stannite Cu₂HgGeTe₄ in I4̄2m, tetragonal by r²SCAN+rVV10 → net magnetisation per formula unit 0.00 Bohr magnetons
DyNiSb2 in P4/nmm by DFT-r2SCAN (remark: 4f moments left out) → net magnetisation per formula unit 0.00 Bohr magnetons
GaSiTe in R-3m by r²SCAN+rVV10 → net magnetisation per formula unit 0.00 Bohr magnetons
CsCl-type HoRh by r²SCANh (remark: 4f moments left out) → net magnetisation per formula unit 0.00 Bohr magnetons